r2SCAN meta-GGA gives CuSnAgIn [Pmm2] an extinction coefficient κ (λ = 589 nm) of 5.134, a refractive index at a wavelength of 193 nm of 0.661 and an extinction coefficient κ (λ = 193 nm) of 1.847.